DFT results

r²SCAN+rVV10 gives DyRbS2 (R-3m) an elastic tensor component C11 of 96.8 GPa, an elastic tensor component C12 of 26.0 GPa, an elastic tensor component C13 of 28.3 GPa, an elastic tensor component C33 of 87.7 GPa, an elastic tensor component C44 of 30.9 GPa and an elastic tensor component C14 of 11.8 GPa. r2SCAN predicts that Al3Mn4Zr2C3 (C2/c) has an elastic tensor component C11 of 307 GPa, an elastic tensor component C12 of 53.9 GPa, an elastic tensor component C13 of 62.0 GPa, an elastic tensor component C22 of 302 GPa, an elastic tensor component C23 of 59.5 GPa and an elastic tensor component C33 of 269 GPa. r²SCAN+rVV10 predicts that ZrBr2 (zirconium dibromide) (P-1) has an elastic tensor component C24 of -2.1 GPa, an elastic tensor component C25 of 0.1 GPa, an elastic tensor component C26 of -3.8 GPa, an elastic tensor component C34 of -5.7 GPa, an elastic tensor component C35 of -6.5 GPa and an elastic tensor component C36 of 1.9 GPa. r2SCAN predicts that SnV2O6 (P-31m) has an elastic tensor component C11 of 387 GPa, an elastic tensor component C12 of 148 GPa, an elastic tensor component C13 of 162 GPa, an elastic tensor component C33 of 312 GPa, an elastic tensor component C44 of 126 GPa and an elastic tensor component C15 of 4.7 GPa. r2SCAN gives Rh3Ge (I4/mcm) an elastic tensor component C11 of 360 GPa, an elastic tensor component C12 of 165 GPa, an elastic tensor component C13 of 179 GPa, an elastic tensor component C33 of 385 GPa, an elastic tensor component C44 of 62.6 GPa and an elastic tensor component C66 of 85.0 GPa. r2SCAN predicts that SnAg4 (I4/m) has an elastic tensor component C16 of -14.8 GPa. r2SCAN gives Zn5Ir3 (Cmmm) an elastic tensor component C44 of 97.2 GPa, an elastic tensor component C55 of 70.4 GPa and an elastic tensor component C66 of 104 GPa. r2SCAN predicts that GaY4SeS2 (P2/m) has an elastic tensor component C11 of 139 GPa, an elastic tensor component C12 of 47.3 GPa, an elastic tensor component C13 of 47.9 GPa, an elastic tensor component C22 of 126 GPa, an elastic tensor component C23 of 63.8 GPa and an elastic tensor component C33 of 129 GPa. r2SCAN gives Sc4GaAsTe2 (P2/m) an elastic tensor component C46 of 17.1 GPa. r2SCAN gives SrCa3Ir (C2/m) an elastic tensor component C44 of 15.2 GPa, an elastic tensor component C55 of 15.4 GPa, an elastic tensor component C66 of 16.3 GPa, an elastic tensor component C15 of 4.9 GPa, an elastic tensor component C25 of -1.4 GPa and an elastic tensor component C35 of 5.4 GPa. r2SCAN predicts that Yb3PbO (Pm-3m) has an elastic tensor component C11 of 129 GPa, an elastic tensor component C12 of 35.0 GPa and an elastic tensor component C44 of 50.4 GPa. r2SCAN predicts that Bi2GaMg4 (P1) has an elastic tensor component C44 of 12.6 GPa, an elastic tensor component C55 of 13.4 GPa, an elastic tensor component C66 of 18.5 GPa, an elastic tensor component C14 of 0.7 GPa, an elastic tensor component C15 of -3.6 GPa and an elastic tensor component C16 of -0.9 GPa. r2SCAN gives Sc3Mg2Ni2 (Cmmm) an elastic tensor component C44 of 39.4 GPa, an elastic tensor component C55 of 47.8 GPa and an elastic tensor component C66 of 55.7 GPa. r2SCAN predicts that PtO5P (C2/c) has an elastic tensor component C44 of 41.1 GPa, an elastic tensor component C55 of 139 GPa, an elastic tensor component C66 of 47.1 GPa, an elastic tensor component C15 of 98.9 GPa, an elastic tensor component C25 of -5.0 GPa and an elastic tensor component C35 of -19.0 GPa. r2SCAN predicts that AuMnZr6 (I4/mmm) has an elastic tensor component C11 of 149 GPa, an elastic tensor component C12 of 72.2 GPa, an elastic tensor component C13 of 92.0 GPa, an elastic tensor component C33 of 104 GPa, an elastic tensor component C44 of 59.8 GPa and an elastic tensor component C66 of 38.1 GPa. r2SCAN gives MnTi3Te6 (R-3) an elastic tensor component C11 of 86.2 GPa, an elastic tensor component C12 of 23.2 GPa, an elastic tensor component C13 of 23.0 GPa, an elastic tensor component C33 of 54.4 GPa, an elastic tensor component C44 of 29.6 GPa and an elastic tensor component C14 of -0.8 GPa.